1. monoclinic Co2VSe4 (#8): r2SCAN elastic constant (C11) 119 GPa, elastic constant (C12) 49.2 GPa, elastic constant (C13) 54.1 GPa, elastic constant (C22) 143 GPa, elastic constant (C23) 62.7 GPa, elastic constant (C33) 163 GPa
2. rhombohedral Rh3InSnS2 (#166): r2SCAN elastic constant (C11) 202 GPa, elastic constant (C12) 80.0 GPa, elastic constant (C13) 74.2 GPa, elastic constant (C33) 200 GPa, elastic constant (C44) 57.8 GPa, elastic constant (C14) -8.2 GPa